Compound; Space group; Functional; Remark; Result
anti-Ruddlesden-Popper Ca4Sb2O; I4/mmm; DFT (PBE); -; unit cell volume (14 atoms) 363.5 Å³
Sr2ZrPd3Sb4; P-4m2; AM05; -; "unit cell volume 239.0 Å³; number of atoms in the cell 10"
NaBa3SrTa3O12; R-3m; r2SCAN meta-GGA; -; "conventional cell volume (hexagonal axes) 840.3 Å³; number of formula units Z 3"
Ag2Cr3NbS8; P2221; r2SCAN meta-GGA; -; unit cell volume (Z = 2) 540.1 Å³
InN; P-6m2; HSE06 hybrid DFT; -; "unit cell volume 25.81 Å³; number of atoms in the cell 2; volume per atom 12.91 Å³"
TaCo; Pm-3m; DFT (PBEsol); not the ground state; "unit cell volume 27.82 Å³; number of formula units Z 1; volume per atom 13.91 Å³"
RbZn4AsP2; P4/mmm; HSE06 hybrid DFT; -; "unit cell volume 174.3 Å³; number of formula units Z 1; volume per atom 21.79 Å³"
IrPtSi2; Pmc21; HISS; -; conventional cell volume (8 atoms) 114.4 Å³
BeCd3Te3S; R3m; DFT (PBEsol); -; cell volume (hexagonal axes, 24 atoms) 677.8 Å³
Cd2STe; P3m1; Stillinger-Weber (force field); -; "unit cell volume 116.5 Å³; number of formula units Z 1"
HgF2; Fm-3m; PET-OMAD-S (machine-learned potential); -; cell volume (Z = 4) 169.5 Å³
BaAg2; P6/mmm; DFT (PBEsol); -; "cell volume 84.52 Å³; number of atoms in the cell 3"